Computed values

compound; symmetry; theory; result; experiment
Al2CO; Pna21; r²SCAN; "refractive indices for light polarised (along a) 2.204; refractive indices for light polarised (along b) 2.200; refractive indices for light polarised (along c) 2.254"; Al2CO (hexagonal, P63mc): refractive index = 2.11 (at 589 nm, in the basal plane), refractive index = 2.16 (at 589 nm, along c)
Ba2AcNpO6; No. 14; r2SCAN+U; net moment 0.00 μB per atom; -